{"formula": "Tl5Br2F3", "sg": "C2/m, #12", "xc": "r2SCAN+rVV10", "electron effective mass [m_e]": 0.70}
{"formula": "TiCu2Ga", "sg": "P4/mmm", "xc": "r2SCAN+SOC", "volume [Å³/atom]": 13.7}
{"formula": "LaGa3(BO3)4", "sg": "R32", "xc": "HSE06", "electronic permittivity": 3.27, "refractive index": 1.81, "birefringence": 0.083, "reflectance below the gap": 0.083, "electronic polarisability [Å³ per formula unit]": 20.4}
{"formula": "MoN2", "sg": "P-6m2, #187", "xc": "r2SCAN", "largest shear thickness coupling k2 [%]": 3.2, "largest clamped film e31f [C/m²]": 1.22, "largest harvesting figure [GPa]": 10.5}
{"formula": "LaS (100) [Fm-3m] grown on LaSF (001) [P4/nmm]", "xc": "r2SCAN+rVV10", "shortest distance across [Å]": 2.86, "interface dipole [eV]": -2.37}
{"formula": "CuZn contact to AlN (0001)", "xc": "r2SCAN", "interface energy [J/m²]": 2.27}
{"formula": "Ga2Fe3Cr3", "sg": "Pmmm, #47", "xc": "PBEsol", "remark": "doubtful", "reflectance at 589 nm [%]": 59.39, "refractive index at 589 nm": 3.652, "extinction coefficient at 589 nm": 3.785, "refractive index at 193 nm": 1.454, "extinction coefficient at 193 nm": 2.079}
{"formula": "Rh2MnZr", "sg": "Fm-3m, #225", "xc": "r2SCAN + SOC", "orbital moments (spins along a, Mn) [μB]": 0.008, "orbital moments (spins along a, Rh) [μB]": 0.022}